Compound	Space group	Method	ω$_{max}$ [cm⁻¹]	Highest zone-centre LO frequency [cm⁻¹]	Average phonon wavenumber [cm⁻¹]	Equivalent Debye temperature for the first phonon frequency moment [K]	Largest gap in the vibrational density of states (VDOS) [cm⁻¹]	Zero-point vibrational energy [meV atom⁻¹]
CrPS4	C2/m	r2SCAN+rVV10	620	620	283	542	90	52.5